Calculated properties

amorphous hafnium-oxygen (33.3 at.% Hf and 66.7 at.% O), Te replacing Hf (TeHf) by hybrid DFT (HSE06) (remark: this method missed its lab check; a learned potential made the glass) → σ[ε_vert(+2→+1) − E_VBM] over sites 0.26 eV, σ[ε_vert(+1→+2) − E_VBM] over sites 0.32 eV, σ[ε_vert(+1→0) − E_VBM] over sites 0.12 eV, σ[ε_vert(0→+1) − E_VBM] over sites 0.31 eV, σ[ε_vert(-1→0) − E_VBM] over sites 0.63 eV